| compound | space group | case | functional | remark | result |
|---|---|---|---|---|---|
| MgRhCu2 | I4/mmm | - | HSE06 | - | mean atomic volume 13.6 Å3/atom |
| Heusler GaNbNi$_{2}$ | Fm$\bar{3}$m | (111)-oriented surface, top layer Ga, then Ni | r2SCAN | - | work function 4.58 eV |
| Mg2Zn2In3 | Cmmm | - | r2SCAN | - | stiffness coefficient c$_{44}$ 12.8 GPa; stiffness coefficient c$_{55}$ 21.0 GPa; stiffness coefficient c$_{66}$ 10.6 GPa |
| Zn$_{5}$Sr | P6/mmm | (30$\bar{3}$1)-oriented surface | r2SCAN | - | surface formation energy 0.94 J/m^2 |
| Al2ErNi | Cmcm, orthorhombic | - | r2SCAN | - | ρλ figure of merit along the worst transport axis 25.8 ×10⁻¹⁶ Ω m² |
| Sn$_{3}$Pt$_{2}$Sr$_{3}$ | C2/m | - | r2SCAN | - | bare plasma frequency ω$_{pl}$ 3.28 eV; root mean square (RMS) electron velocity on the Fermi surface 4.85 ×10⁵ m/s; resistivity–mean free path product (ρλ) 24.0 ×10⁻¹⁶ Ω m²; lowest plasma frequency ω$_{p}$ 2.63 eV; largest principal plasma frequency 3.61 eV; resistivity × MFP along the best axis 19.3 ×10⁻¹⁶ Ω m² |
| AgAuTe | C2/m | (001) surface, 16.7 Å film | r2SCAN | - | surface formation energy 0.31 J/m^2 |
| Ag(111) on top of Ta$_{2}$O$_{5}$(100) (B-type pentoxide type) | - | - | r²SCAN+rVV10 | this method failed a lab check: a work of adhesion's change between two substrates | work of separation (WoS) 0.63 J/m^2; work of adhesion (capped at twice the metal surface energy) 0.63 J/m^2; contact angle 119 ° |